DFT results

* Pnma LaFeO3(100) on R3c BiFeO3(11-20): r²SCAN+rVV10 with HSE06 band edges valence offset (film less substrate) -0.07 eV, conduction offset (film less substrate) 0.21 eV